## Ta3Mo2B6 [Cmmm]
r²SCAN results
colour CIELAB (L*): 79
colour CIELAB (a*): 0.00
colour CIELAB (b*): 8
colour CIELAB (C*): 8

## SrMgAg2Al2 [P-3m1]
r²SCAN results
colour CIELAB (L*): 78
colour CIELAB (a*): 3
colour CIELAB (b*): -9
colour CIELAB (C*): 9

## MoNiIr [Imm2]
r²SCAN results
colour CIELAB (L*): 83
colour CIELAB (a*): 1
colour CIELAB (b*): 0.00
colour CIELAB (C*): 1

## Ca3Pd3Zn [Cmcm]
r²SCAN results
colour CIELAB (L*): 77
colour CIELAB (a*): 2
colour CIELAB (b*): 9
colour CIELAB (C*): 9

## CaCuGa [Pnma]
r²SCAN results
colour CIELAB (L*): 81
colour CIELAB (a*): -2
colour CIELAB (b*): 0.00
colour CIELAB (C*): 2

## Y2CuAg [P4/mmm]
r²SCAN results
colour CIELAB (L*): 71
colour CIELAB (a*): 3
colour CIELAB (b*): 6
colour CIELAB (C*): 7

## TiV2Co9 [P4/mmm]
r²SCAN results
colour CIELAB (L*): 85
colour CIELAB (a*): 0.00
colour CIELAB (b*): 2
colour CIELAB (C*): 2

## Sc3Pt2Ga4 [C2/m]
r²SCAN results
colour CIELAB (L*): 77
colour CIELAB (a*): 0.00
colour CIELAB (b*): 4
colour CIELAB (C*): 4

## BaIrCuAl5 [Imm2]
r²SCAN results
colour CIELAB (L*): 79
colour CIELAB (a*): 4
colour CIELAB (b*): 3
colour CIELAB (C*): 5

## Pt6GaSi [I-42m]
r²SCAN results
colour CIELAB (L*): 80
colour CIELAB (a*): -1
colour CIELAB (b*): 1
colour CIELAB (C*): 1

## RhCuB [Fdd2]
r²SCAN results
colour CIELAB (L*): 76
colour CIELAB (a*): -1
colour CIELAB (b*): 1
colour CIELAB (C*): 2

## FeCo [Imma]
r²SCAN results
colour CIELAB (L*): 76
colour CIELAB (a*): 1
colour CIELAB (b*): 0.00
colour CIELAB (C*): 1

## Y3Ir7Ga2 [R-3m]
r²SCAN results
colour CIELAB (L*): 83
colour CIELAB (a*): -1
colour CIELAB (b*): 2
colour CIELAB (C*): 2

## Sr2Pd3ZnAl4 [P-4m2]
r²SCAN results
colour CIELAB (L*): 88
colour CIELAB (a*): -3
colour CIELAB (b*): 7
colour CIELAB (C*): 8

## Ti2Ru5SiB2 [P4/mbm]
r²SCAN results
colour CIELAB (L*): 78
colour CIELAB (a*): 1
colour CIELAB (b*): 1
colour CIELAB (C*): 1

## La2Ir2Sn [Immm]
r²SCAN results
colour CIELAB (L*): 73
colour CIELAB (a*): 2
colour CIELAB (b*): -2
colour CIELAB (C*): 2

## YAu3 [P63/mmc]
r²SCAN results
colour CIELAB (L*): 84
colour CIELAB (a*): 1
colour CIELAB (b*): 19
colour CIELAB (C*): 19

## Ba2Pd6AlP [R-3m]
r²SCAN results
colour CIELAB (L*): 75
colour CIELAB (a*): 1
colour CIELAB (b*): -2
colour CIELAB (C*): 2

## IrSi2 [Cmce]
r²SCAN results
colour CIELAB (L*): 69
colour CIELAB (a*): 4
colour CIELAB (b*): 10
colour CIELAB (C*): 11

## BaRh2GeP [I4mm]
r²SCAN results
colour CIELAB (L*): 72
colour CIELAB (a*): -2
colour CIELAB (b*): 8
colour CIELAB (C*): 8

## SrGa2Bi [P21/m]
r2SCAN+rVV10 results
colour CIELAB (L*): 79
colour CIELAB (a*): 0.00
colour CIELAB (b*): 0.00
colour CIELAB (C*): 1

## CoRhZnSn [F-43m]
r²SCAN results
colour CIELAB (L*): 78
colour CIELAB (a*): -1
colour CIELAB (b*): 9
colour CIELAB (C*): 9

## BaCuTe2Se4 [I-42m]
r2SCAN+rVV10 results
colour CIELAB (L*): 64
colour CIELAB (a*): 4
colour CIELAB (b*): 3
colour CIELAB (C*): 6

## Hf2FeSi2 [P4/mbm]
r²SCAN results
colour CIELAB (L*): 74
colour CIELAB (a*): 1
colour CIELAB (b*): 3
colour CIELAB (C*): 3